formula & symmetry & functional & result \\
\hline
SrZnCr2O8 & R-3 & r²SCAN & size of the Zn NMR quadrupolar coupling C_Q 1.80 MHz; highest-frequency Zn NQR line 0.540 MHz; electric field gradient (EFG) V_zz at chromium nuclei 2.72 ×10²¹ V/m²; asymmetry parameter η of the Cr EFG tensor 0.00; size of the Cr NMR quadrupolar coupling C_Q 9.86 MHz; highest-frequency Cr NQR line 4.93 MHz \\
Th2NiB10 & Pbam & r²SCAN & size of the Ni NMR quadrupolar coupling C_Q 9.51 MHz; highest-frequency Ni NQR line 4.90 MHz \\
Ti2IrPtCu2In2 & P-4m2 & r²SCAN & size of the In NMR quadrupolar coupling C_Q 27.1 MHz; highest-frequency In NQR line 4.18 MHz \\
C4H14Cl2N2O6Zn & C2/c & r2SCAN+rVV10 & size of the Zn NMR quadrupolar coupling C_Q 9.35 MHz; highest-frequency Zn NQR line 2.61 MHz; electric field gradient (EFG) V_zz at chlorine nuclei 10.4 ×10²¹ V/m²; asymmetry parameter η of the Cl EFG tensor 0.14; size of the Cl NMR quadrupolar coupling C_Q 20.5 MHz; highest-frequency Cl NQR line 10.3 MHz \\